Q: What does PET-OMAD-S (machine-learned potential) give for CsKCl2 (P4/mmm)?
A: The unit cell volume (4 atoms) is 146.6 Å³.

Q: What does DFT-PBEsol give for orthorhombic Ti3V2Cr3 (Immm)?
A: The unit cell volume (16 atoms) is 214.2 Å³.

Q: What does AM05 give for TiAuNiGa (F-43m)?
A: The unit cell volume (16 atoms) is 228.7 Å³ and the volume per atom is 14.29 Å³.

Q: What does SOGGA give for trigonal In2Al2PSb3 (P3m1)?
A: The unit cell volume is 233.7 Å³ and the number of formula units Z is 1.